According to PET-OMat-S (machine-learned potential), monoclinic HfGeSi₄N₈ (Pm) has a cell volume V (14 atoms) of 167.6 Å³.